Simulation summary

Task: estimate the MS1 result for Al₂ZrGe (space group #139).
Answer: cell volume 138.2 Å³ and number of formula units Z 2

Q: What does MACE-MPA-0 (machine-learned potential) give for RuZrSr₂O₆ (space group #87)?
A: The cell volume (20 atoms) is 269.6 Å³.

Task: estimate the r²SCAN result for HfPtCuZn (space group F-43m).
Answer: cell volume (16 atoms) 247.4 Å³

Q: What does GGA-PBEsol give for Pb₂O₃ (space group #63)?
A: The cell volume is 302.9 Å³ and the number of formula units Z is 4.

Task: estimate the r²SCAN result for Fe₃Hf (space group #194).
Answer: cell volume (24 atoms) 335.5 Å³

Q: What does GGA-PBEsol give for Hg2Pb3S3Se2 (space group Imm2)?
A: The cell volume (Z = 2) is 490.9 Å³.

Task: estimate the PET-OMat-S (machine-learned potential) result for Hf₂CuAs₃ (space group #115).
Answer: cell volume (Z = 1) 110.0 Å³

Task: estimate the r²SCAN result for theta-CuAl2 (space group I4/mcm).
Answer: cell volume 172.8 Å³ and number of formula units Z 4